First-principles data

At the r2SCAN+DMFT at 600 K with a fixed double counting level, NiCoMn3B5 (Cmcm) (double counting: fixed, bands: r2scan, kelvin: 600) shows a minimum of the magnetic-ion character at the VBM and at the CBM (DMFT, 0 if gapless or if the gap is set by a wide band) of 0.00 % and an electronic heat capacity coefficient by DMFT of 46 mJ/(mol K²).
At the PBEsol+DMFT at 600 K level, Ru2SrO4 (I41/amd) (double counting: following, bands: pbesol, kelvin: 600) shows a minimum of the magnetic-ion character at the VBM and at the CBM (DMFT, 0 if gapless or if the gap is set by a wide band) of 0.00 % and an electronic heat capacity coefficient by DMFT of 23.1 mJ/(mol K²).
At the PBEsol+DMFT at 600 K with a fixed double counting level, Co2Pd3 (P4132) (double counting: fixed, bands: pbesol, kelvin: 600) shows a minimum of the magnetic-ion character at the VBM and at the CBM (DMFT, 0 if gapless or if the gap is set by a wide band) of 0.00 % and an electronic heat capacity coefficient by DMFT of 142.0 mJ/(mol K²).
According to r2SCAN+DMFT at 600 K with a fixed double counting, PtPd2Ni2 (I4/mmm) (double counting: fixed, bands: r2scan, kelvin: 600) has a minimum of the magnetic-ion character at the VBM and at the CBM (DMFT, 0 if gapless or if the gap is set by a wide band) of 0.00 % and an electronic heat capacity coefficient by DMFT of 41.0 mJ/(mol K²).
According to PBEsol+DMFT at 600 K with a fixed double counting, CoZr2Ge2 (C2/m) has a minimum of the magnetic-ion character at the VBM and at the CBM (DMFT, 0 if gapless or if the gap is set by a wide band) of 0.00 % and an electronic heat capacity coefficient by DMFT of 9.65 mJ/(mol K²).
At the PBEsol+DMFT at 600 K with a fixed double counting level, FeRh5Al6 (P-3m1) (double counting: fixed, bands: pbesol, kelvin: 600) shows a minimum of the magnetic-ion character at the VBM and at the CBM (DMFT, 0 if gapless or if the gap is set by a wide band) of 0.00 % and an electronic heat capacity coefficient by DMFT of 7.9 mJ/(mol K²).
According to r2SCAN+DMFT at 600 K with a fixed double counting, Cr4Mg2ScLiSi4 (P4/nmm) has a minimum of the magnetic-ion character at the VBM and at the CBM (DMFT, 0 if gapless or if the gap is set by a wide band) of 0.00 % and an electronic heat capacity coefficient by DMFT of 58 mJ/(mol K²).
At the r2SCAN+DMFT at 600 K with a fixed double counting level, Co7V (P-6m2) shows a minimum of the magnetic-ion character at the VBM and at the CBM (DMFT, 0 if gapless or if the gap is set by a wide band) of 0.00 % and an electronic heat capacity coefficient by DMFT of 56 mJ/(mol K²).
At the PBEsol+DMFT at 600 K with a fixed double counting level, Nb3NiS6 (P6322) shows a minimum of the magnetic-ion character at the VBM and at the CBM (DMFT, 0 if gapless or if the gap is set by a wide band) of 0.00 % and an electronic heat capacity coefficient by DMFT of 42.5 mJ/(mol K²).
At the PBEsol+DMFT at 600 K with a fixed double counting level, NiMn4Si5 (P212121) (double counting: fixed, bands: pbesol, kelvin: 600) shows a minimum of the magnetic-ion character at the VBM and at the CBM (DMFT, 0 if gapless or if the gap is set by a wide band) of 0.00 % and an electronic heat capacity coefficient by DMFT of 49 mJ/(mol K²).
At the r2SCAN+DMFT at 600 K with a fixed double counting level, Ti4MoCo (Cmmm) shows a minimum of the magnetic-ion character at the VBM and at the CBM (DMFT, 0 if gapless or if the gap is set by a wide band) of 0.00 % and an electronic heat capacity coefficient by DMFT of 26.82 mJ/(mol K²).
At the PBEsol+DMFT at 600 K with a fixed double counting level, Ga3CoV4 (P-4m2) (double counting: fixed, bands: pbesol, kelvin: 600) shows a minimum of the magnetic-ion character at the VBM and at the CBM (DMFT, 0 if gapless or if the gap is set by a wide band) of 0.00 % and an electronic heat capacity coefficient by DMFT of 32.8 mJ/(mol K²).